Calculated properties

[r2SCAN+rVV10] Ba2Bi2O5 (space group P21/c): unit-cell volume (18 atoms) = 329.6 Å³, volume per atom = 18.31 Å³
[PBEsol] Re3Ti5 (space group P4/mmm, No. 123): unit-cell volume = 122.2 Å³, number of atoms in the cell = 8
[LAK] GeSi (space group I-4m2, No. 119): unit-cell volume = 68.29 Å³, number of formula units Z = 2
[PBEsol] AlCdCuNi (space group F-43m, No. 216): unit-cell volume (Z = 4) = 219.9 Å³
[LDA] GeI3K (space group R3m, No. 160): unit-cell volume (hexagonal axes, 15 atoms) = 594.2 Å³, volume per atom = 39.61 Å³
[r2SCAN] ordered Mg0.5Zn0.5S (space group P-4m2, No. 115): unit-cell volume (4 atoms) = 84.36 Å³, volume per atom = 21.09 Å³
[r2SCAN0] K2PtCl6-type Cl6HfRb2: unit-cell volume (36 atoms) = 1056 Å³
[rev-vdW-DF2] GeI2 (space group R-3m, No. 166): unit-cell volume (hexagonal axes) = 643.7 Å³, number of formula units Z = 6, volume per atom = 35.76 Å³
[r2SCAN] K4CuAgSbBi (space group Cm): unit-cell volume = 545.9 Å³, number of atoms in the cell = 16
[HSE06+D3(BJ)] Pt2STe3 (space group P-3m1, No. 164): unit-cell volume = 263.8 Å³, number of formula units Z = 2
[r2SCAN] Al4Ba6O15Sc2 (space group Cc, No. 9): unit-cell volume = 1584 Å³, number of formula units Z = 4
[r2SCAN] I3K2Na (space group P-3m1, No. 164): unit-cell volume (6 atoms) = 244.5 Å³
[SevenNet-l3i5 (machine-learned potential)] Al5N2PAs2 (space group Imm2): unit-cell volume = 331.7 Å³, number of formula units Z = 2
[r2SCAN] Ga2GePt2 (space group P-3m1, No. 164): unit-cell volume = 83.80 Å³, number of formula units Z = 1
[MACE-MPA-0 (machine-learned potential)] Ni5Si (space group P-62m, No. 189): unit-cell volume = 64.71 Å³, number of formula units Z = 1
[PBEsol] Co4Ga2NbTa (space group P4/mmm, No. 123): unit-cell volume = 101.5 Å³, number of atoms in the cell = 8
[r2SCAN+rVV10] HgGa2Te3S (space group P1): unit-cell volume (Z = 1) = 206.7 Å³
[GAM] Cs2Ba2BiSb (space group P-4m2): unit-cell volume (Z = 2) = 703.7 Å³, volume per atom = 58.64 Å³
[PBEsol] NbW2 (space group Cmcm, No. 63): unit-cell volume (12 atoms) = 194.5 Å³, volume per atom = 16.21 Å³
[LDA] HfZrS2Se2 (space group C2): unit-cell volume = 641.1 Å³, number of atoms in the cell = 24
[r2SCAN] Y2Ni2O7 (space group Fd-3m): unit-cell volume = 943.4 Å³, number of formula units Z = 8
[PBE] CuAl3 (space group Cmmm): unit-cell volume (Z = 2) = 120.7 Å³
[PBEsol] Heusler NbCo2Al (space group Fm-3m): unit-cell volume = 204.4 Å³, number of formula units Z = 4
[PET-OMat-S (machine-learned potential)] CoFe2Ni3 (space group P2/m, No. 10): unit-cell volume (6 atoms) = 66.53 Å³, volume per atom = 11.09 Å³